{"formula": "BaWO3F2", "sg": "P21", "xc": "r2SCAN", "volume of the conventional unit cell (14 atoms) [Å³]": 230.7}